{"compound": "La5Sn4", "space_group": "C2/m", "method": "r²SCAN", "5d-projected electron count per La site in the occupied bands": 2.1, "DOS-weighted average of E − EF over occupied La 5d states [eV]": -1.54, "4f-projected electron count per La site in the occupied bands": 0.1, "DOS-weighted average of E − EF over occupied La 4f states [eV]": -1.22, "5s-projected electron count per Sn site in the occupied bands": 1.4, "DOS-weighted average of E − EF over occupied Sn 5s states [eV]": -7.13}
{"compound": "TiPt6In", "space_group": "P4/mmm", "method": "r²SCAN", "3d-projected electron count per Ti site in the occupied bands": 2.7, "DOS-weighted average of E − EF over occupied Ti 3d states [eV]": -3.10, "5d-projected electron count per Pt site in the occupied bands": 9.0, "DOS-weighted average of E − EF over occupied Pt 5d states [eV]": -3.54, "5s-projected electron count per In site in the occupied bands": 1.2, "DOS-weighted average of E − EF over occupied In 5s states [eV]": -6.41}
{"compound": "KAu3S2", "space_group": "P-3m1", "method": "r2SCAN+rVV10", "3p-projected electron count per K site in the occupied bands": 6.0, "DOS-weighted average of E − E_VBM over occupied K 3p states [eV]": -14.46, "5d-projected electron count per Au site in the occupied bands": 9.6, "DOS-weighted average of E − E_VBM over occupied Au 5d states [eV]": -3.85, "3p-projected electron count per S site in the occupied bands": 4.7, "DOS-weighted average of E − E_VBM over occupied S 3p states [eV]": -3.82}
{"compound": "C20H22F6S2Sb", "space_group": "P-1", "method": "r2SCAN+rVV10", "1s-projected electron count per H site in the occupied bands": 0.7, "DOS-weighted average of E − E_VBM over occupied H 1s states [eV]": -5.22, "3p-projected electron count per S site in the occupied bands": 3.7, "DOS-weighted average of E − E_VBM over occupied S 3p states [eV]": -3.91, "2p-projected electron count per F site in the occupied bands": 5.6, "DOS-weighted average of E − E_VBM over occupied F 2p states [eV]": -4.80}
{"compound": "SrCaRh2Zn", "space_group": "Imm2", "method": "r²SCAN", "4d-projected electron count per Rh site in the occupied bands": 8.9, "DOS-weighted average of E − EF over occupied Rh 4d states [eV]": -1.70, "3d-projected electron count per Zn site in the occupied bands": 10, "DOS-weighted average of E − EF over occupied Zn 3d states [eV]": -6.92}
{"compound": "Ti11PdP8", "space_group": "Pbam", "method": "r²SCAN", "3d-projected electron count per Ti site in the occupied bands": 3.0, "DOS-weighted average of E − EF over occupied Ti 3d states [eV]": -2.21, "4d-projected electron count per Pd site in the occupied bands": 9.2, "DOS-weighted average of E − EF over occupied Pd 4d states [eV]": -4.01, "3p-projected electron count per P site in the occupied bands": 3.9, "DOS-weighted average of E − EF over occupied P 3p states [eV]": -4.12}
{"compound": "BiGa2RuO8", "space_group": "Cmmm", "method": "r²SCAN", "6s-projected electron count per Bi site in the occupied bands": 1.1, "DOS-weighted average of E − E_VBM over occupied Bi 6s states [eV]": -9.28, "6p-projected electron count per Bi site in the occupied bands": 1.1, "DOS-weighted average of E − E_VBM over occupied Bi 6p states [eV]": -4.93, "4s-projected electron count per Ga site in the occupied bands": 0.5, "DOS-weighted average of E − E_VBM over occupied Ga 4s states [eV]": -6.62}
{"compound": "Ru4Rh5", "space_group": "I4/mmm", "method": "r²SCAN", "4d-projected electron count per Ru site in the occupied bands": 7.1, "DOS-weighted average of E − EF over occupied Ru 4d states [eV]": -3.22, "4d-projected electron count per Rh site in the occupied bands": 8.1, "DOS-weighted average of E − EF over occupied Rh 4d states [eV]": -3.11}
{"compound": "Hg3GeTe2F6", "space_group": "P-3m1", "method": "r2SCAN+rVV10", "5s-projected electron count per Te site in the occupied bands": 1.9, "DOS-weighted average of E − E_VBM over occupied Te 5s states [eV]": -10.24, "5p-projected electron count per Te site in the occupied bands": 4.3, "DOS-weighted average of E − E_VBM over occupied Te 5p states [eV]": -1.56, "2p-projected electron count per F site in the occupied bands": 5.7, "DOS-weighted average of E − E_VBM over occupied F 2p states [eV]": -2.48}
{"compound": "MgMnRuGa", "space_group": "F-43m", "method": "r²SCAN", "3d-projected electron count per Mn site in the occupied bands": 5.6, "DOS-weighted average of E − EF over occupied Mn 3d states [eV]": -3.22, "4d-projected electron count per Ru site in the occupied bands": 7.8, "DOS-weighted average of E − EF over occupied Ru 4d states [eV]": -2.04, "4s-projected electron count per Ga site in the occupied bands": 1.3, "DOS-weighted average of E − EF over occupied Ga 4s states [eV]": -7.36}
{"compound": "Na2O2 (sodium peroxide)", "space_group": "P-62m", "method": "r²SCAN", "2p-projected electron count per O site in the occupied bands": 4.7, "DOS-weighted average of E − E_VBM over occupied O 2p states [eV]": -2.79}
{"compound": "La3IrSn3Ge2", "space_group": "P-62m", "method": "r²SCAN", "4p-projected electron count per Ge site in the occupied bands": 2.7, "DOS-weighted average of E − EF over occupied Ge 4p states [eV]": -2.51}
{"compound": "Ba2NiPdIn4", "space_group": "Amm2", "method": "r²SCAN", "5s-projected electron count per In site in the occupied bands": 1.3, "DOS-weighted average of E − EF over occupied In 5s states [eV]": -5.50, "5p-projected electron count per In site in the occupied bands": 2.4, "DOS-weighted average of E − EF over occupied In 5p states [eV]": -2.43}
{"compound": "Zr6CON", "space_group": "P42nm", "method": "r²SCAN", "4d-projected electron count per Zr site in the occupied bands": 2.9, "DOS-weighted average of E − EF over occupied Zr 4d states [eV]": -2.01, "2p-projected electron count per C site in the occupied bands": 3.3, "DOS-weighted average of E − EF over occupied C 2p states [eV]": -3.37, "2p-projected electron count per O site in the occupied bands": 4.8, "DOS-weighted average of E − EF over occupied O 2p states [eV]": -7.05}
{"compound": "Sc3Cu4Zn2", "space_group": "C2/m", "method": "r²SCAN", "3d-projected electron count per Sc site in the occupied bands": 2.0, "DOS-weighted average of E − EF over occupied Sc 3d states [eV]": -1.86, "3d-projected electron count per Cu site in the occupied bands": 9.7, "DOS-weighted average of E − EF over occupied Cu 3d states [eV]": -3.25, "3d-projected electron count per Zn site in the occupied bands": 9.9, "DOS-weighted average of E − EF over occupied Zn 3d states [eV]": -7.30}
{"compound": "CaB2O4 (calcium metaborate)", "space_group": "P63", "method": "r²SCAN", "2p-projected electron count per B site in the occupied bands": 1.1, "DOS-weighted average of E − E_VBM over occupied B 2p states [eV]": -5.61, "2p-projected electron count per O site in the occupied bands": 5.0, "DOS-weighted average of E − E_VBM over occupied O 2p states [eV]": -2.87}